Computed values

[PET-OMAD-S (machine-learned potential)] TiVC2 (P4/mmm): mean linear thermal expansion coefficient at 300 K = 8.761 10⁻⁶/K, mean Grüneisen parameter at 300 K = 2.151, heat capacity at constant pressure at 300 K = 70.36 J/(mol K), entropy at 298.15 K = 54.48 J/(mol K)
[PET-OMAD-S (machine-learned potential)] monoclinic AsMg4N6P (Cm, #8): mean linear thermal expansion coefficient at 300 K = 4.386 10⁻⁶/K, mean Grüneisen parameter at 300 K = 0.760, heat capacity at constant pressure at 300 K = 202.6 J/(mol K), entropy at 298.15 K = 165.4 J/(mol K)